Crystal  Space group  Functional  Cell volume (hexagonal axes, Z = 3) [Å³]  Volume per atom [Å³]
Cu4Te3  R-3m  rev-vdW-DF2  460.1  21.91